First-principles data

Crystal & Symmetry & Theory & Result \\
\hline
CaAuAs & Amm2 & r2SCAN+SOC & unit cell volume (Z = 2) 135.7 Å³ \\
MgCd$_2$SnSe$_4$ & Imm2 & vdW-DF & unit cell volume 523.7 Å³; number of formula units Z 2 \\
K$_3$CdH$_5$ & I4/mcm & DFT (r2SCAN) & unit cell volume (36 atoms) 673.1 Å³; volume per atom 18.70 Å³ \\
ordered HgS$_{0.75}$Se$_{0.25}$ & Pm & DFT-PBE & unit cell volume 215.6 Å³; number of atoms in the cell 8 \\
Au$_3$VSSe$_3$ & R3m & optB88-vdW & unit cell volume (hexagonal axes) 639.7 Å³; number of atoms in the cell 24; volume per atom 26.66 Å³ \\
AgCuNiSn & Pmn2$_1$ & SevenNet-l3i5 (machine-learned potential) & unit cell volume (Z = 2) 125.0 Å³ \\
(H$_3$O)NaH$_3$IO$_6$ & R3 & r2SCAN+rVV10 & unit cell volume (hexagonal axes, 45 atoms) 410.4 Å³ \\
tetragonal BaWO$_4$ & - & hybrid DFT (HSE06) & unit cell volume 407.4 Å³; number of atoms in the cell 24 \\
MgNiO$_2$ & P4/mmm & r2SCAN+U & unit cell volume 36.72 Å³; number of atoms in the cell 4; volume per atom 9.180 Å³ \\
Mg2In3Te4 & P-3m1 & r2SCAN+rVV10 & unit cell volume (18 atoms) 544.5 Å³ \\
Y4Ga2N & I4/mmm & PET-MAD-S 1.6 (machine-learned potential) & unit cell volume (14 atoms) 327.8 Å³; volume per atom 23.42 Å³ \\
Pb3BrI5 & P3m1 & DFT (LDA) & unit cell volume (9 atoms) 345.9 Å³; volume per atom 38.43 Å³ \\
L12 VNi3 & Pm-3m & DFT-PBEsol & unit cell volume (4 atoms) 43.41 Å³; volume per atom 10.85 Å³ \\
CsCl-type TmCd & Pm-3m & HSE06+D3 & unit cell volume 47.36 Å³; number of formula units Z 1 \\
Na$_2$Sr$_2$W$_3$O$_{12}$ & P1 & hybrid DFT (HSE06) & unit cell volume (Z = 1) 308.0 Å³ \\
SrRhNiSb$_2$ & P4/nmm & DFT (r2SCAN) & unit cell volume 212.0 Å³; number of formula units Z 2; volume per atom 21.20 Å³ \\
AgZn$_4$Al & F-43m & DFT (r2SCAN) & unit cell volume (Z = 4) 362.9 Å³; volume per atom 15.12 Å³ \\
Na$_3$LiBi$_4$O$_{12}$ & P2$_1$/m & r2SCAN+rVV10 & unit cell volume 545.6 Å³; number of formula units Z 2; volume per atom 13.64 Å³ \\
Ga$_2$AlInSe$_6$ & Cm & SevenNet-l3i5 (machine-learned potential) & unit cell volume 533.1 Å³; number of formula units Z 2 \\
InSb & R-3m & SevenNet-0 (machine-learned potential) & unit cell volume (hexagonal axes, Z = 3) 173.1 Å³ \\
Zr$_4$ZnC$_2$Bi & P-6m2 & DFT (r2SCAN) & unit cell volume (8 atoms) 143.4 Å³ \\
HfTiH3 & R3m & DFT (r2SCAN) & unit cell volume (hexagonal axes) 139.5 Å³; number of formula units Z 3 \\
Zn$_2$SSe & Pmn2$_1$ & PBE+D3(BJ) & unit cell volume 168.4 Å³; number of formula units Z 2 \\
rock-salt LaP & Fm-3m & DFT (r2SCAN) & unit cell volume (Z = 4) 224.0 Å³; volume per atom 28.00 Å³ \\